1. cubic Al$_{20}$Ti$_2$Y in Fd$\bar{3}$m, 2p core orbital of aluminum, reference: aluminium, in space group 225: DFT-r2SCAN core-level binding energy referenced to the Fermi level 72.54 eV, binding energy shift ΔE$_B$ -0.16 eV, ΔBE (initial-state contribution) -0.18 eV, relaxation contribution to the binding energy shift 0.02 eV
2. 1T-vanadium(IV) sulfide, 2p core orbital of vanadium, reference: vanadium, in space group 229: DFT-r2SCAN core-level binding energy referenced to the Fermi level 512.45 eV, binding energy shift ΔE$_B$ 0.35 eV, ΔBE (initial-state contribution) 1.32 eV, relaxation contribution to the binding energy shift -0.97 eV
3. C15 Cr$_2$Nb, 2p core orbital of chromium, reference: chromium, in space group 229: DFT-r2SCAN core-level binding energy referenced to the Fermi level 574.05 eV, binding energy shift ΔE$_B$ -0.21 eV, ΔBE (initial-state contribution) -0.18 eV, relaxation contribution to the binding energy shift -0.03 eV
4. 1T-ZrTe2 in P-3m1, Zr 3d core level, reference: zirconium, in space group 194: DFT-r2SCAN core-level binding energy referenced to the Fermi level 180.12 eV, binding energy shift ΔE$_B$ 1.32 eV, ΔBE (initial-state contribution) 1.29 eV, relaxation contribution to the binding energy shift 0.03 eV
5. V-phase AlSc$_2$Si$_2$, 2p core orbital of silicon, reference: silicon, in space group 227: DFT-r2SCAN core-level binding energy referenced to the Fermi level 98.68 eV, binding energy shift ΔE$_B$ -0.11 eV, ΔBE (initial-state contribution) 0.20 eV, relaxation contribution to the binding energy shift -0.31 eV
6. orthorhombic CoGeMn$_2$ in Imm2, 2p core orbital of cobalt, reference: CoTe2, in space group 164: DFT-r2SCAN core-level binding energy referenced to the Fermi level 778.28 eV, binding energy shift ΔE$_B$ 0.22 eV, ΔBE (initial-state contribution) 0.88 eV, relaxation contribution to the binding energy shift -0.66 eV
7. Ti3VN4 in Pm-3m, V 2p core level, reference: vanadium, in space group 229: DFT-r2SCAN core-level binding energy referenced to the Fermi level 512.89 eV, binding energy shift ΔE$_B$ 0.79 eV, ΔBE (initial-state contribution) 0.60 eV, relaxation contribution to the binding energy shift 0.19 eV
8. B20 CoSi in P213, Co 2p core level, reference: CoTe2, in space group 164: DFT-r2SCAN core-level binding energy referenced to the Fermi level 778.45 eV, binding energy shift ΔE$_B$ 0.39 eV, ΔBE (initial-state contribution) 0.39 eV, relaxation contribution to the binding energy shift 0.00 eV